W5Ta4 in I4/mmm by EAM (force field) -> unit cell volume (Z = 2) 300.1 Å³, volume per atom 16.67 Å³
orthorhombic Mg2Si3 in Pnnm by PET-OMat-S (machine-learned potential) -> volume of the conventional unit cell (10 atoms) 192.5 Å³, volume per atom 19.25 Å³
Zn4SSeTe2 in I-4 by HSE06 -> cell volume 399.7 Å³, number of formula units Z 2
trigonal IrNiCu in P3m1 by vdW-DF2 -> conventional cell volume (Z = 1) 41.32 Å³
cubic ZrFe2Sn in Fm-3m by PET-OMat-S (machine-learned potential) -> unit cell volume (Z = 4) 242.9 Å³
monoclinic IrCoGeSi in P21 by r²SCAN -> cell volume V (Z = 2) 101.5 Å³
monoclinic Ni2ZnSi2 in C2/m by r²SCAN -> volume of the conventional unit cell 135.9 Å³, number of formula units Z 2
tetragonal MgNb2Rh3 in P4/mmm by PBEsol -> volume of the conventional unit cell 91.06 Å³, number of atoms in the cell 6
Ru2Pt in C2/c by r2SCAN+rVV10 -> cell volume V 167.2 Å³, number of atoms in the cell 12, volume per atom 13.94 Å³
tetragonal Ba5OS4 in I4 by r²SCAN -> conventional cell volume (Z = 2) 619.8 Å³
NbOCl3 in P-421m by r²SCAN -> unit cell volume 493.4 Å³, number of formula units Z 4
rhombohedral Zr2Pt3In2 in R-3m by SevenNet-l3i5 (machine-learned potential) -> cell volume (hexagonal axes) 431.2 Å³, number of atoms in the cell 21
monoclinic V2MoTe6 in C2/m by r2SCAN+D3(BJ) -> conventional cell volume 450.8 Å³, number of formula units Z 2, volume per atom 25.05 Å³
HgAsSe2 in R-3m by PET-OMat-S (machine-learned potential) -> unit cell volume (hexagonal axes, 12 atoms) 286.2 Å³
tetragonal ZrZn2Ge in P4/mmm by PBEsol -> volume of the unit cell (4 atoms) 64.20 Å³
monoclinic SrMoO4 in P21/m by PBE0 -> unit-cell volume 187.3 Å³, number of atoms in the cell 12